Simulation summary

- orthorhombic Ag5BiSe4 (space group Immm, no. 71), electron carriers: r²SCAN + SOC (remark: The undoped crystal's own electrons and holes change the coefficient by 10 μV/K or more up to 10¹⁹ per cm³ at 300 K, up to 10²⁰ at 600 K and up to 10²⁰ at 900 K, and the second set's often at heavier doping and lower temperature too. Those values hang on the gap, and on giving electrons and holes the same relaxation time. r2SCAN usually makes a gap too narrow. HSE06 gives these bands a gap of 0.43 eV) (S²σ/τ)_max at T = 300 K subject to abs(S) ≥ 100 μV/K 7.8 ×10¹⁰ W/(m K² s), (S²σ/τ)_max at T = 600 K subject to abs(S) ≥ 100 μV/K 35 ×10¹⁰ W/(m K² s)
- I-Cu2WSe4, hole-type charge carriers: r²SCAN + SOC (remark: The undoped crystal's own electrons and holes change the coefficient by 10 μV/K or more up to 10¹⁸ per cm³ at 900 K, and the second set's often at heavier doping and lower temperature too. Those values hang on the gap, and on giving electrons and holes the same relaxation time. r2SCAN usually makes a gap too narrow. HSE06 gives these bands a gap of 1.89 eV) largest ratio of power factor to scattering time at 300 K 14 ×10¹⁰ W/(m K² s), largest ratio of power factor to scattering time at 600 K 33 ×10¹⁰ W/(m K² s), largest ratio of power factor to scattering time at 900 K 48 ×10¹⁰ W/(m K² s)
- tetragonal Hg3BeS4 (space group I-42m, no. 121), hole-type charge carriers: HSE06 + SOC (S²σ/τ)_max at T = 300 K subject to abs(S) ≥ 100 μV/K 16 ×10¹⁰ W/(m K² s)
- SD-Li2PO2N, hole-type charge carriers: r²SCAN + SOC (remark: The holes are so heavy that they may hop rather than move in bands, which the calculation assumes) largest ratio of power factor to scattering time at 300 K 14 ×10¹⁰ W/(m K² s), largest ratio of power factor to scattering time at 600 K 18 ×10¹⁰ W/(m K² s), largest ratio of power factor to scattering time at 900 K 19 ×10¹⁰ W/(m K² s)
- La3Si2O8Cl (space group C2/c), electrons: r²SCAN + SOC (remark: The electrons are so heavy that they may hop rather than move in bands, which the calculation assumes) largest ratio of power factor to scattering time at 300 K 1.7 ×10¹⁰ W/(m K² s), largest ratio of power factor to scattering time at 600 K 1.1 ×10¹⁰ W/(m K² s), largest ratio of power factor to scattering time at 900 K 0.84 ×10¹⁰ W/(m K² s)
- triclinic C4H5ON2I (space group P-1, no. 2), hole-type charge carriers: HSE06 + SOC largest ratio of power factor to scattering time at 300 K 8.0 ×10¹⁰ W/(m K² s), largest ratio of power factor to scattering time at 600 K 15 ×10¹⁰ W/(m K² s), largest ratio of power factor to scattering time at 900 K 17 ×10¹⁰ W/(m K² s)
- monoclinic LaGaTiO5 (space group C2/c, no. 15), hole-type charge carriers: HSE06 + SOC largest ratio of power factor to scattering time at 300 K 19 ×10¹⁰ W/(m K² s), largest ratio of power factor to scattering time at 600 K 37 ×10¹⁰ W/(m K² s), largest ratio of power factor to scattering time at 900 K 43 ×10¹⁰ W/(m K² s)
- orthorhombic Y2RhSbO7 (space group Imma, no. 74), electron carriers: r²SCAN + SOC largest ratio of power factor to scattering time at 300 K 6.6 ×10¹⁰ W/(m K² s), largest ratio of power factor to scattering time at 600 K 16 ×10¹⁰ W/(m K² s), largest ratio of power factor to scattering time at 900 K 23 ×10¹⁰ W/(m K² s)
- barite (BaSO4), hole-type charge carriers: HSE06 + SOC (remark: The holes are so heavy that they may hop rather than move in bands, which the calculation assumes) largest ratio of power factor to scattering time at 300 K 8.8 ×10¹⁰ W/(m K² s), largest ratio of power factor to scattering time at 600 K 11 ×10¹⁰ W/(m K² s), largest ratio of power factor to scattering time at 900 K 12 ×10¹⁰ W/(m K² s)
- rhombohedral CdInPSe (space group R3m, no. 160), electron carriers: HSE06 + SOC largest ratio of power factor to scattering time at 300 K 1.2 ×10¹⁰ W/(m K² s), largest ratio of power factor to scattering time at 600 K 3.3 ×10¹⁰ W/(m K² s), largest ratio of power factor to scattering time at 900 K 5.9 ×10¹⁰ W/(m K² s)
- orthorhombic InTaO4 (space group Cmmm, no. 65), electron carriers: r²SCAN + SOC largest ratio of power factor to scattering time at 300 K 3.9 ×10¹⁰ W/(m K² s), largest ratio of power factor to scattering time at 600 K 15 ×10¹⁰ W/(m K² s), largest ratio of power factor to scattering time at 900 K 28 ×10¹⁰ W/(m K² s)
- tetragonal KBa4Sb3O (space group I4/mcm, no. 140), electron carriers: r²SCAN + SOC (remark: The undoped crystal's own electrons and holes change the coefficient by 10 μV/K or more up to 10¹⁸ per cm³ at 900 K, and the second set's often at heavier doping and lower temperature too. Those values hang on the gap, and on giving electrons and holes the same relaxation time. r2SCAN usually makes a gap too narrow. HSE06 gives these bands a gap of 1.59 eV) largest ratio of power factor to scattering time at 300 K 44 ×10¹⁰ W/(m K² s), largest ratio of power factor to scattering time at 600 K 59 ×10¹⁰ W/(m K² s), largest ratio of power factor to scattering time at 900 K 66 ×10¹⁰ W/(m K² s)
- tetragonal BaGaAlS4 (space group P4/nbm, no. 125), electron carriers: r²SCAN + SOC largest ratio of power factor to scattering time at 300 K 2.7 ×10¹⁰ W/(m K² s), largest ratio of power factor to scattering time at 600 K 9.2 ×10¹⁰ W/(m K² s), largest ratio of power factor to scattering time at 900 K 17 ×10¹⁰ W/(m K² s)
- SrGaAlTe4 (space group P4/nbm), electrons: HSE06 + SOC largest ratio of power factor to scattering time at 300 K 2.1 ×10¹⁰ W/(m K² s), largest ratio of power factor to scattering time at 600 K 9.8 ×10¹⁰ W/(m K² s), largest ratio of power factor to scattering time at 900 K 22 ×10¹⁰ W/(m K² s)
- SrAl4O7 (space group C2/c), holes: r²SCAN + SOC largest ratio of power factor to scattering time at 300 K 15 ×10¹⁰ W/(m K² s), largest ratio of power factor to scattering time at 600 K 20 ×10¹⁰ W/(m K² s), largest ratio of power factor to scattering time at 900 K 23 ×10¹⁰ W/(m K² s)
- tetragonal MgZn2WN4 (space group I-42m, no. 121), hole-type charge carriers: HSE06 + SOC largest ratio of power factor to scattering time at 300 K 21 ×10¹⁰ W/(m K² s), largest ratio of power factor to scattering time at 600 K 55 ×10¹⁰ W/(m K² s), largest ratio of power factor to scattering time at 900 K 78 ×10¹⁰ W/(m K² s)